Q: What does DFT (r2SCAN) give for Y<sub>4</sub>Cu<sub>3</sub>In [R-3m]?
A: The reflectance at 450 nm is 40 %, the reflectance at 550 nm is 41 %, the reflectance at 633 nm is 45 % and the reflectance at 650 nm is 46 %.

Task: estimate the r2SCAN+U result for GeWO<sub>4</sub> [Cmmm].
Answer: density ρ 8.51 g/cm³ and energy above the convex hull of competing phases 15 meV atom⁻¹